r2SCAN meta-GGA run on ScTa2Fe9 (R-3m) finished: formation energy = -0.06 eV per atom
PET-MAD-S 1.6+D3(BJ) (machine-learned potential) run on PN2Cl5 (P1) finished: shear modulus (Hill average) = 2.89 GPa, Young's modulus (Hill average) = 7.46 GPa, Poisson's ratio (Hill average) = 0.292
r2SCAN+rVV10 run on Li3GdBr6 (C2), (100) surface finished: surface energy = 0.26 J/m²
HSE06 hybrid DFT run on Mn3Fe3(PO4)4 (P21) finished: calculated least direct gap = 3.97 eV
r2SCAN meta-GGA run on VRh3 (Pm-3m) finished: highest phonon energy = 35 meV
r2SCAN meta-GGA run on DyPdGa2 (Cmcm) finished: quadrupole coupling size (Ga) = 15.8 MHz, highest NQR line (Ga) = 7.98 MHz
r2SCAN with HSE06 band edges run on Bi3In5S12 (C2/m), S vacancy, site 4i at 0.19 0 0.35, in the growth that favours it most (remark: further charges may be stable) finished: formation energy with Fermi level at valence band top (charge +2) = -2.29 eV, formation energy with Fermi level at valence band top (charge 0) = 0.90 eV
WC run on MgScCu4 (F-43m) finished: density of states within about 0.2 eV of the Fermi level = 0.527 states/eV per atom
r2SCAN meta-GGA run on Sc5Ga2Ge (I4/mcm) finished: quadrupole coupling size (Ge) = 7.75 MHz, highest NQR line (Ge) = 1.29 MHz
PET-OMat-S (machine-learned potential) run on InGa3S2Te4 (P1) finished: shear modulus (Hill average) = 14.58 GPa, Young's modulus (Hill average) = 35.26 GPa, highest zone-centre vibration of the computed cell = 352.0 cm⁻¹, energy of mixing from Ga2STe2 and In2STe2 in the Cc structure = 2.842 meV/atom, Poisson's ratio (Hill average) = 0.209, longitudinal speed of sound in a polycrystal = 2.896 km/s
r2SCAN+rVV10 run on C13H17NO3 (P-1) finished: electrons per atom (filled shells, N 2p) = 3.7, band centre from the valence band top (filled shells, N 2p) = -6.59 eV
HSE06 hybrid DFT run on Mg0.375Ni0.625WO4 (P2/c), substitutionally disordered alloy finished: calculated band gap = 4.17 eV
r2SCAN+rVV10 run on PdAlTe2 (I-42d), (102) surface finished: surface energy = 0.22 J/m²
r2SCAN meta-GGA run on La5Ga2Bi (I4/mcm) finished: mean Bader basin volume (La) = 28.5 Å³, mean Bader basin volume (Ga) = 33.5 Å³, mean Bader basin volume (Bi) = 45.5 Å³
r2SCAN meta-GGA run on KPt2S3 (R-3m), 600 K finished: lattice thermal conductivity within one 100 nm grain (a) = 1.8 W/(m K), lattice thermal conductivity within one 100 nm grain (b) = 1.8 W/(m K), lattice thermal conductivity within one 100 nm grain (c) = 0.28 W/(m K)
r2SCAN+rVV10 run on Cs3TlMg2Br8 (P-3m1) finished: nearest neighbours (Mg–Br) = 2.43 Å, nearest neighbours (Tl–Br) = 3.14 Å, nearest neighbours (Cs–Br) = 3.44 Å